[revPBE0] In7As2Sb5 (R3m): cell volume (hexagonal axes, Z = 3) = 1410 Å³, volume per atom = 33.57 Å³
[r2SCAN] GaAl3P3Sb (Amm2): volume of the conventional unit cell = 360.8 Å³, number of formula units Z = 2
[HSE06] Zn4SSeTe2 (Cm): unit cell volume (16 atoms) = 402.9 Å³
[PBE+D3] BaLi2 (P6/mmm): cell volume = 113.4 Å³, number of formula units Z = 1
[r2SCAN] YCu3Zn2 (Cmmm): unit-cell volume (12 atoms) = 183.2 Å³
[SevenNet-l3i5 (machine-learned potential)] Y6ScAlN8 (C2/m): unit cell volume = 438.0 Å³, number of formula units Z = 2, volume per atom = 13.69 Å³
[HSE06] ScAlCO (P6_3mc): unit cell volume (Z = 2) = 92.32 Å³
[LDA] CsRbIn2O4 (I-4): conventional cell volume = 307.3 Å³, number of formula units Z = 2
[r2SCAN] hexagonal vanadium diboride: conventional cell volume (Z = 1) = 23.26 Å³, volume per atom = 7.752 Å³
[LDA] Cd4TeSe3 (P-43m): unit cell volume = 226.5 Å³, number of formula units Z = 1, volume per atom = 28.32 Å³
[r2SCAN] MoCoP (P-62m): conventional cell volume = 107.7 Å³, number of formula units Z = 3
[PET-MAD-S 1.6 (machine-learned potential)] Mg2In6N (Fm-3m): volume of the unit cell (36 atoms) = 818.4 Å³
[r²SCAN+rVV10] NaSb (P2_1/c): unit cell volume (Z = 8) = 466.7 Å³
[PBE] PdPt5Ge3 (Amm2): unit cell volume (Z = 2) = 285.6 Å³
[HSE06] LiNiSbO4 (P4_122): unit cell volume (Z = 4) = 311.4 Å³, volume per atom = 11.12 Å³
[PET-OMat-S (machine-learned potential)] Al3Ga2P3As2 (R3m): unit-cell volume (hexagonal axes) = 657.8 Å³, number of formula units Z = 3
[PBE] PbSiGe2 (P3m1): unit cell volume (8 atoms) = 218.3 Å³
[PET-OMAD-S (machine-learned potential)] silver(I) sulfide (P2_12_12_1): conventional cell volume = 208.3 Å³, number of formula units Z = 4
[PBEsol] CaCu2Sn2 (Cmcm): unit cell volume (20 atoms) = 417.7 Å³
[PBE] B2 cobalt monoaluminide (Pm-3m): unit cell volume (2 atoms) = 22.95 Å³
[PET-MAD-S 1.6 (machine-learned potential)] Ba3SnO4 (I4/mmm): conventional cell volume (Z = 2) = 321.9 Å³, volume per atom = 20.12 Å³
[r2SCAN] Mg3CdHf4Co6 (Pm): cell volume V = 224.0 Å³, number of atoms in the cell = 14, volume per atom = 16.00 Å³
[PET-OMAD-S (machine-learned potential)] In2GaSb3 (Imm2): conventional cell volume (Z = 2) = 389.5 Å³, volume per atom = 32.46 Å³
[HSEsol] TiFeCoGa (F-43m): unit cell volume = 184.5 Å³, number of formula units Z = 4